When Mo5 V3 (P4/mmm, tetragonal) is calculated with SevenNet-0 (machine-learned potential), the lowest zone-center optical phonon frequency (negative if imaginary) is 46.28 1/cm.

We ran r²SCAN on Mg2Fe2Tc2O9 (P-3c1) and found that its magnetization M is 0.00 Bohr magnetons per atom.

When the neutral Vac_Ga defect in C4 Ga1 V8 (C2/m, monoclinic) is calculated with r²SCAN, the change in total cell magnetization due to one vacancy is 0.00 Bohr magnetons.

When Ca1 In2 Sc1 (Fm-3m, cubic) is calculated with r²SCAN, the small-sphere absorption in water over the 400–700 nm range is 13 μm²/μm³ and the small-sphere absorption in water over the 700–1350 nm range is 6.8 μm²/μm³.